Calculated properties

tetragonal Sr₂Mn₃Bi₂O₂ [I4/mmm] by r2SCAN => rigidity modulus 36.4 GPa, Young's modulus E 89.8 GPa, Poisson coefficient 0.23, ρ_calc 7.00 g cm⁻³, bulk modulus 54.2 GPa, universal elastic anisotropy (AU) 0.27
tetragonal Y₂ScAs₂ [P4/mbm] by r2SCAN => rigidity modulus 51.5 GPa, Young's modulus E 128 GPa, Poisson coefficient 0.24, ρ_calc 5.44 g cm⁻³, bulk modulus 82.9 GPa, universal elastic anisotropy (AU) 0.12
TiTa3 [P4/mmm] by r2SCAN => rigidity modulus 51.5 GPa, Young's modulus E 140 GPa, Poisson coefficient 0.36, ρ_calc 13.7 g cm⁻³, bulk modulus 166 GPa, universal elastic anisotropy (AU) 0.29
Zn2Ge3O8 [P4332] by r2SCAN => rigidity modulus 66 GPa, Young's modulus E 175 GPa
Ba4Os3O12 [R-3m] by r2SCAN => rigidity modulus 54 GPa, Young's modulus E 141 GPa
tetragonal Tl₂HgSnTe₄ [I4̄2m] by r2SCAN+rVV10 => rigidity modulus 14.6 GPa, Young's modulus E 37.1 GPa, Poisson coefficient 0.27, ρ_calc 7.90 g cm⁻³, bulk modulus 26.6 GPa, universal elastic anisotropy (AU) 0.24
SrLa4Al5 [P4/mmm] by r2SCAN => rigidity modulus 26.9 GPa, Young's modulus E 67.5 GPa, Poisson coefficient 0.25, ρ_calc 4.56 g cm⁻³, bulk modulus 45.6 GPa, universal elastic anisotropy (AU) 3.0
cubic Co₂Be₁₁ [I4̄3m] by r2SCAN => rigidity modulus 111 GPa, Young's modulus E 263 GPa
rhombohedral La₂NiGeO₆ [R3̄] by r2SCAN => rigidity modulus 73 GPa, Young's modulus E 193 GPa
Sb2TeSe2 [R3m] by r2SCAN+rVV10 => rigidity modulus 20.9 GPa, Young's modulus E 52.0 GPa, Poisson coefficient 0.24, ρ_calc 6.05 g cm⁻³, bulk modulus 30.7 GPa, universal elastic anisotropy (AU) 1.6
orthorhombic LaMg₇Zn₅ [Imm2] by r2SCAN => rigidity modulus 40.5 GPa, Young's modulus E 97.7 GPa, Poisson coefficient 0.20, ρ_calc 4.16 g cm⁻³, bulk modulus 55.1 GPa, universal elastic anisotropy (AU) 0.12
orthorhombic Zr₄Al₁₁Ge [Pmmm] by r2SCAN => rigidity modulus 84.1 GPa, Young's modulus E 201 GPa, Poisson coefficient 0.20, ρ_calc 4.44 g cm⁻³, bulk modulus 110 GPa, universal elastic anisotropy (AU) 0.07
rhombohedral CaRuO₃ [R3̄] by r2SCAN => rigidity modulus 53.2 GPa, Young's modulus E 142 GPa, Poisson coefficient 0.34, ρ_calc 5.03 g cm⁻³, bulk modulus 142 GPa, universal elastic anisotropy (AU) 0.32
Sn4Nb8W5O39 [P4] by r2SCAN => rigidity modulus 63 GPa, Young's modulus E 162 GPa
Mg6ZrS8 [Fm-3m] by r2SCAN => rigidity modulus 46.1 GPa, Young's modulus E 113 GPa, Poisson coefficient 0.22, ρ_calc 2.88 g cm⁻³, bulk modulus 68.1 GPa, universal elastic anisotropy (AU) 0.02
orthorhombic Y₆Ni₂Zn [Immm] by r2SCAN => rigidity modulus 24.5 GPa, Young's modulus E 64.5 GPa, Poisson coefficient 0.32, ρ_calc 5.34 g cm⁻³, bulk modulus 58.7 GPa, universal elastic anisotropy (AU) 0.26
Li2IrCl6 [R-3] by r2SCAN+rVV10 => rigidity modulus 11.6 GPa, Young's modulus E 29.1 GPa, Poisson coefficient 0.26, ρ_calc 3.77 g cm⁻³, bulk modulus 18.8 GPa, universal elastic anisotropy (AU) 1.3
hexagonal PtNbO₂ [P6̄m2] by r2SCAN => rigidity modulus 114 GPa, Young's modulus E 295 GPa
cubic Sc₄RuGa₁₂ [Im3̄m] by r2SCAN => rigidity modulus 41.1 GPa, Young's modulus E 108 GPa, Poisson coefficient 0.31, ρ_calc 6.45 g cm⁻³, bulk modulus 96.8 GPa, universal elastic anisotropy (AU) 0.17
monoclinic Ge₃SeS₂ [P2₁/m] by r2SCAN+rVV10 => rigidity modulus 20.8 GPa, Young's modulus E 50.8 GPa, Poisson coefficient 0.22, ρ_calc 4.60 g cm⁻³, bulk modulus 27.2 GPa, universal elastic anisotropy (AU) 1.2
cubic Sc₆Ni₁₂Cu₆Ga₁₄Ge [Pm3̄] by r2SCAN => rigidity modulus 70 GPa, Young's modulus E 179 GPa
tetragonal La₂SeF₄ [P4₂/mnm] by r2SCAN => rigidity modulus 36.8 GPa, Young's modulus E 97.7 GPa, Poisson coefficient 0.33, ρ_calc 6.16 g cm⁻³, bulk modulus 94.5 GPa, universal elastic anisotropy (AU) 1.8
Sc4SnGeN2 [P-6m2] by r2SCAN => rigidity modulus 84.2 GPa, Young's modulus E 206 GPa, Poisson coefficient 0.22, ρ_calc 5.13 g cm⁻³, bulk modulus 124 GPa, universal elastic anisotropy (AU) 0.01
tetragonal Ba₄SbTe₂Br [I4/mmm] by r2SCAN+rVV10 => rigidity modulus 17 GPa, Young's modulus E 43 GPa